{"formula": "MnMoO₃(SeO₃)·H₂O", "sg": "P-1", "xc": "r2SCAN+U", "log moment slope with log volume": 0.03, "hydrostatic bulk modulus [GPa]": 46.2}
{"formula": "lanthanum tin carbide La₉Sn₃C₂", "sg": "P-3m1", "xc": "DFT-r2SCAN", "log moment slope with log volume": 4.85, "hydrostatic bulk modulus [GPa]": 48.2}
{"formula": "Ti-V-Mn compound Ti₅VMn₆", "sg": "Immm", "xc": "DFT-r2SCAN", "log moment slope with log volume": 4.01, "hydrostatic bulk modulus [GPa]": 69.2}
{"formula": "Nb-Mn-Al compound Nb₂Mn₃Al", "sg": "P6₃/mmc", "xc": "DFT-r2SCAN", "log moment slope with log volume": 2.11, "hydrostatic bulk modulus [GPa]": 114}